Computed values

HfIn2Zn (I-4m2) by DFT-PBEsol -> lowest zone-center optical phonon frequency (negative if imaginary) 52.06 cm^-1
CuYGeS4 (I-4) by DFT-r2SCAN (remark: doubtful: it relaxed to a cell whose proportions differ from the given one's by over 8%) -> lowest zone-center optical phonon frequency (negative if imaginary) 59.42 cm^-1, mean clamped-ion dielectric constant 6.766, orientationally averaged refractive index in the long-wavelength limit 2.601
ZnSiPSb (Cc), +0.75% biaxial strain in the (001) plane by DFT-r2SCAN -> lowest zone-center optical phonon frequency (negative if imaginary) 77.36 cm^-1
TiSiC2 (R3m) by WC -> lowest zone-center optical phonon frequency (negative if imaginary) 166.3 cm^-1
Mg4ZnSe5 (I4/m) by DFT-r2SCAN -> lowest zone-center optical phonon frequency (negative if imaginary) -34.34 cm^-1, mean clamped-ion dielectric constant 6.596, orientationally averaged refractive index in the long-wavelength limit 2.568
ordered AlP0.625Sb0.375 (Pm), +1.5% biaxial strain in the (010) plane by DFT-HSE06 -> lowest zone-center optical phonon frequency (negative if imaginary) 52.00 cm^-1
PbSi5C4Ge2 (P3m1) by DFT-PBEsol -> lowest zone-center optical phonon frequency (negative if imaginary) 26.92 cm^-1
YTiZr (P3m1) by DFT-r2SCAN -> lowest zone-center optical phonon frequency (negative if imaginary) 52.93 cm^-1